[r²SCAN+rVV10] K2NaNpBr8 (#10): volume = 35.5 Å³ per atom